First-principles data

Q: What does r2SCAN+rVV10 with HSE06 band edges give for I41/amd In2S3(001) on I-42m Cu2ZnGeS4(001)?
A: The barrier height for holes going from In2S3 to Cu2ZnGeS4 is -1.23 eV and the barrier height for electrons going from Cu2ZnGeS4 to In2S3 is -0.96 eV.

Task: estimate the r2SCAN+rVV10 with HSE06 band edges result for F-43m GaAs(110) on Fd-3m Ge(110).
Answer: barrier height for holes going from GaAs to Ge -0.578 eV and barrier height for electrons going from Ge to GaAs 0.0572 eV
Experimentally, the interface of Ge with GaAs has a valence band offset of 0.47 eV (in size, (100) face, GaAs c(2x8) starting surface, Ge grown in As4) and a conduction band offset of 0.268 eV (GaAs's edge is the higher, 300 K).

Task: estimate the HSE result for orthorhombic SnS(100) grown on hexagonal CdS(10-10) (remark: this method missed its lab check).
Answer: barrier height for holes going from SnS to CdS 1.11 eV and barrier height for electrons going from CdS to SnS 0.14 eV
As measured, the interface of SnS with CdS has a valence band offset of 1.59 eV (SnS's edge is the higher, film, chemical bath SnS on chemical bath CdS, XPS) and a conduction band offset of 0.24 eV (SnS's edge is the higher, film, electrodeposited SnS; from valence offset and gaps, XPS).

Q: What does r2SCAN+rVV10 give for cubic CdSe(110) grown on tetragonal CdSnAs2(110) (remark: not checked against measurements)?
A: The barrier height for holes going from CdSe to CdSnAs2 is -0.70 eV and the barrier height for electrons going from CdSnAs2 to CdSe is 0.21 eV.